First-principles data

Formula & Symmetry & Theory & Result \\
\hline
hexagonal zirconium disilicide & P6$_{4}$22, no. 181 & DFT-r2SCAN & unit-cell volume (Z = 3) 149.6 Å³ \\
Ta4In & C2/m & DFT-r2SCAN & cell volume (Z = 2) 186.7 Å³; volume per atom 18.67 Å³ \\
tetragonal LaAg$_{2}$GeSi & I4mm, no. 107 & SevenNet-0 (machine-learned potential) & unit cell volume 205.7 Å³; number of formula units Z 2 \\
orthorhombic RbGaO$_{2}$ (rubidium gallium oxide) & Pbca, no. 61 & DFT-r2SCAN & volume of the unit cell (64 atoms) 1037 Å³; volume per atom 16.20 Å³ \\
rhombohedral InAlO$_{3}$ (indium aluminum oxide) & R$\bar{3}$c, no. 167 & DFT-PBEsol & volume of the conventional unit cell (hexagonal axes, Z = 6) 298.7 Å³ \\
HfTiN2 & Pmmn & PET-MAD-S 1.6 (machine-learned potential) & unit-cell volume 85.47 Å³; number of formula units Z 2 \\
cubic nickel & Im$\bar{3}$m, no. 229 & DFT-PBEsol & volume of the unit cell 20.90 Å³; number of atoms in the cell 2 \\
L10 AuPd & - & MACE-MPA-0 (machine-learned potential) & conventional cell volume (Z = 1) 33.53 Å³ \\
rhombohedral La$_{2}$PtBiSb (lanthanum platinum bismuth antimonide) & R3m, no. 160 & r2SCAN+D4 & cell volume V (hexagonal axes) 445.1 Å³; number of atoms in the cell 15; volume per atom 29.67 Å³ \\
monoclinic V$_{8}$C$_{3}$N$_{2}$ & C2/m, no. 12 & DFT-r2SCAN & unit cell volume (26 atoms) 265.5 Å³; volume per atom 10.21 Å³ \\
Ga4AlP3NSb & Cm & DFT-HSE06 & volume of the conventional unit cell (Z = 2) 392.0 Å³; volume per atom 19.60 Å³ \\
monoclinic W$_{3}$Al$_{8}$ intermetallic & C2/m, no. 12 & DFT-r2SCAN & unit cell volume (22 atoms) 327.8 Å³ \\
monoclinic RbCuHf$_{2}$Te$_{5}$ (rubidium copper hafnium telluride) & P2$_{1}$/m, no. 11 & DFT-r2SCAN & unit cell volume (Z = 2) 605.0 Å³ \\
hexagonal Li$_{3}$B$_{2}$ (lithium boride) & P6$_{3}$/mmc, no. 194 & r2SCAN+rVV10 & cell volume V 132.9 Å³; number of formula units Z 2 \\
tetragonal lead(IV) fluoride & I4/mmm, no. 139 & PBE+D3(BJ) & volume of the conventional unit cell 156.0 Å³; number of atoms in the cell 10 \\
Hf4C3N & Pm-3m & DFT-PBE & unit-cell volume (Z = 1) 98.55 Å³ \\
rhombohedral lithium thioantimonate(III) & R$\bar{3}$, no. 148 & MACE-MPA-0 (machine-learned potential) & cell volume (hexagonal axes, Z = 6) 870.3 Å³ \\
tetragonal BaSrMg$_{2}$Ge$_{2}$ (barium strontium magnesium germanide) & P4mm, no. 99 & DFT-HSE06 & unit cell volume (6 atoms) 166.1 Å³ \\
rhombohedral TlTaO$_{3}$ (thallium tantalum oxide) & R3m, no. 160 & DFT-r2SCAN & unit cell volume (hexagonal axes, 15 atoms) 201.8 Å³ \\
triclinic Na$_{2}$CeCrF$_{8}$ (sodium cerium chromium fluoride) & P$\bar{1}$, no. 2 & r2SCAN+U & volume of the conventional unit cell (Z = 1) 164.9 Å³ \\
Au2SnTe3 & Imm2 & PET-OMAD-S (machine-learned potential) & volume of the unit cell (12 atoms) 385.4 Å³; volume per atom 32.12 Å³ \\
Li4SeS3 & P3m1 & r2SCAN+rVV10 & volume of the unit cell (8 atoms) 135.1 Å³ \\
orthorhombic Mg$_{3}$La$_{2}$Ag intermetallic & Pmm2, no. 25 & PET-OMAD-S (machine-learned potential) & cell volume (6 atoms) 155.8 Å³ \\
orthorhombic SmBe$_{2}$ScS$_{5}$ (samarium beryllium scandium sulfide) & C222$_{1}$, no. 20 & r2SCAN+rVV10 & cell volume 721.1 Å³; number of atoms in the cell 36 \\